compound	space group	method	result
NiAuTe	P4/nmm	HISS	conventional cell volume 108.4 Å³; number of formula units Z 2; volume per atom 18.06 Å³
YRu2GeAs	I4mm	MACE-MPA-0 (machine-learned potential)	conventional cell volume (10 atoms) 178.9 Å³
Pb2Si3Ge5	Imm2	LDA	conventional cell volume 471.0 Å³; number of formula units Z 2
PtSn4	Ccce	PBEsol	conventional cell volume (Z = 4) 468.8 Å³
CuGaSe2	P2/m	rev-vdW-DF2	conventional cell volume (Z = 2) 174.2 Å³
AuSnBi	I4mm	r²SCAN+rVV10	conventional cell volume (Z = 2) 148.7 Å³
1T-ZrS2	-	r²SCAN+rVV10	conventional cell volume (Z = 1) 68.54 Å³; volume per atom 22.85 Å³
WFe2Be	Fm-3m	PBEsol	conventional cell volume (Z = 4) 175.4 Å³
ZrVNb2	Imm2	MACE-MPA-0 (machine-learned potential)	conventional cell volume 146.0 Å³; number of atoms in the cell 8; volume per atom 18.24 Å³
KHf4Cu2Si4P2Se2F	I4/mmm	r²SCAN+rVV10	conventional cell volume 566.7 Å³; number of atoms in the cell 32
MgAt2	I-42d	r²SCAN	conventional cell volume 552.7 Å³; number of atoms in the cell 12
K2CaMnI6	R-3	r²SCAN+U+rVV10	conventional cell volume (hexagonal axes) 1192 Å³; number of formula units Z 3